formula & space group & theory & result \\
\hline
4H-ZnS & - & r2SCAN & conventional cell volume 156.5 Å³; number of formula units Z 4; volume per atom 19.56 Å³ \\
La2 N4 Sc1 Zr1 & Imma & r2SCAN & conventional cell volume (32 atoms) 471.0 Å³ \\
Ga1 In1 P1 Sb1 & P3m1 & SevenNet-0 (machine-learned potential) & conventional cell volume (4 atoms) 112.4 Å³ \\
La3 Ni1 & Pnma & r2SCAN & conventional cell volume 488.0 Å³; number of formula units Z 4 \\
Ir1 Ni3 Y3 & R-3 & r2SCAN & conventional cell volume (hexagonal axes, 42 atoms) 782.0 Å³ \\
C1 Zr2 & P-3m1 & PBEsol & conventional cell volume 50.75 Å³; number of formula units Z 1; volume per atom 16.92 Å³ \\
Be7 Ni3 Sc2 & P6/mmm & r2SCAN & conventional cell volume 133.4 Å³; number of formula units Z 1 \\
Nb1 O1 Se1 & Cmmm & SevenNet-0 (machine-learned potential) & conventional cell volume 202.2 Å³; number of atoms in the cell 12 \\
Al1 As1 Ga3 P1 Sb2 & Pm & r2SCAN & conventional cell volume 199.9 Å³; number of formula units Z 1 \\
Se3 Sn2 & R-3 & PET-MAD-S 1.6 (machine-learned potential) & conventional cell volume (hexagonal axes) 878.9 Å³; number of formula units Z 6 \\
MgGa2Te2Se2 & C2 & MS1 & conventional cell volume 413.6 Å³; number of formula units Z 2 \\
Ge4 Ni1 & Pmm2 & r2SCAN & conventional cell volume (80 atoms) 1539 Å³ \\
CuSn2As3 & Cc & PBEsol & conventional cell volume (24 atoms) 607.3 Å³ \\
Cr1 Hf1 N3 Zr1 & I4mm & PBEsol & conventional cell volume (12 atoms) 130.1 Å³ \\
CuPt-ordered In$_2$AsSb & - & PBE & conventional cell volume (hexagonal axes) 396.3 Å³; number of formula units Z 3 \\
Y6AlGaCN & F-43m & LDA & conventional cell volume (40 atoms) 840.4 Å³ \\